Calculated properties

Compound	Symmetry	System	Functional	Remark	Highest-frequency Γ mode without LO–TO splitting [cm-1]	measured
Ba<sub>3</sub>MgO	Pm-3m, No. 221	(001)-plane biaxial strain: -2%	SOGGA	without LO-TO splitting	149	-
Pb<sub>4</sub>CGe<sub>3</sub>	P-4m2, No. 115	-	PET-OMat-S (machine-learned potential)	without LO-TO splitting	372	-
ZrMoO5	C2/c	-	DFT-r2SCAN	without LO-TO splitting	973	-
Cs<sub>2</sub>LiInF<sub>6</sub>	P-3m1, No. 164	+0.75% [11-20]/[0001] shear strain	DFT-HSE06	without LO-TO splitting	500	-
CsWBr<sub>6</sub>	R-3m, No. 166	(0001)-plane biaxial strain: +3%	DFT-r2SCAN	without LO-TO splitting	228	-
TlF	P4/nmm	-	r2SCAN+rVV10	without LO-TO splitting	229	-
La<sub>3</sub>SnO	Pm-3m, No. 221	-	SevenNet-l3i5 (machine-learned potential)	without LO-TO splitting	249	-
AgGa<sub>5</sub>S<sub>8</sub>	P-42m, No. 111	-	DFT-r2SCAN	without LO-TO splitting	392	-
Al<sub>3</sub>N<sub>2</sub>P	P31m, No. 157	-	DFT-r2SCAN	without LO-TO splitting	727	-
CdGa4Bi4S	R3m	-	MACE-MPA-0 (machine-learned potential)	without LO-TO splitting	261	-
Na<sub>3</sub>WO<sub>4</sub>F	Pnma, No. 62	-	DFT-r2SCAN	without LO-TO splitting	956	-
Sr<sub>2</sub>Al<sub>2</sub>O<sub>5</sub>	Ima2, No. 46	-	DFT-r2SCAN	without LO-TO splitting	879	-
Cu<sub>2</sub>As<sub>2</sub>O<sub>7</sub>	C2/m, No. 12	-	DFT-r2SCAN	has imaginary modes; without LO-TO splitting	980	-
Co<sub>2</sub>NbSi<sub>2</sub>	I4/mmm, No. 139	(100)-plane biaxial strain: +0.8%	SevenNet-l3i5 (machine-learned potential)	without LO-TO splitting	560	-
Zn<sub>2</sub>GaPN<sub>4</sub>	I-4, No. 82	(001)-plane biaxial strain: +1%	DFT-r2SCAN	without LO-TO splitting	877	-
YbMg2Sb2	P-3m1	-	DFT-r2SCAN	without LO-TO splitting	243	-
Ni3N	P6322	-	DFT-r2SCAN	without LO-TO splitting	623	-
NaBaBi	P4/nmm, No. 129	-	DFT-PBEsol	without LO-TO splitting	172	-
CdSn2O2Br2	C2/m	-	DFT (LDA)	without LO-TO splitting	440	-
Na2La4Ta2S11O	P1	-	DFT-PBEsol	without LO-TO splitting	632	-
R-Nb<sub>2</sub>O<sub>5</sub>	C2/m, No. 12	under uniaxial strain of -1% in the [010] direction	DFT-PBEsol	without LO-TO splitting	816	unstrained Nb2O5 (N, C2/m): highest zone-centre phonon 995 cm⁻¹ (298 K)
TaNbC<sub>2</sub>	C2/m, No. 12	-	PET-OMAD-S (machine-learned potential)	without LO-TO splitting	686	-
Rb<sub>2</sub>PdS<sub>2</sub>	Immm, No. 71	in the K<sub>2</sub>PdS<sub>2</sub> lattice	DFT-PBEsol	without LO-TO splitting	338	-
TaMoN	P4/nmm, No. 129	-	DFT-r2SCAN	without LO-TO splitting	595	-
Y<sub>3</sub>PdNiCuGa<sub>3</sub>	P-6, No. 174	-	SevenNet-0 (machine-learned potential)	doubtful: it relaxed to a cell whose proportions differ from the given one's by over 8%; without LO-TO splitting	173	-
SnC	P4<sub>2</sub>/mnm, No. 136	-	DFT-HSE06	without LO-TO splitting	716	-
AgCuTl<sub>2</sub>S<sub>4</sub>	I-42m, No. 121	(001)-plane biaxial strain: +2.4%	DFT-r2SCAN	without LO-TO splitting	284	-
SrNbSbO6	Cm	on the lattice of BaNbSbO6	DFT-r2SCAN	without LO-TO splitting	821	-
ZrTiTe<sub>4</sub>	P2/m, No. 10	under uniaxial strain of -3% in the [001] direction	HSE06+D3(BJ)	without LO-TO splitting	287	-
LaPtSi<sub>2</sub>	R-3m, No. 166	-	DFT-PBEsol	without LO-TO splitting	316	-
Cd2Ge2AsP3	C2	+1% uniaxial strain along [100]	DFT-HSE06	without LO-TO splitting	381	-
Ca<sub>3</sub>BPO<sub>3</sub>	P6<sub>3</sub>/mmc, No. 194	-	PBEsol+D3(BJ)	without LO-TO splitting	1326	-